First-principles data

## rhombohedral Zn3Ga2Se6 (R3)
DFT (r2SCAN) results
bulk modulus K: 46 GPa

## tetragonal V3Rh2Pt (P4/mmm)
hybrid DFT (HSE06) results
bulk modulus K: 269 GPa

## Zr3Ni4Bi2Sb2 (I-42m)
DFT (r2SCAN) results
bulk modulus K: 111 GPa

## orthorhombic NbSi (Pnma)
DFT (r2SCAN) results
bulk modulus K: 197 GPa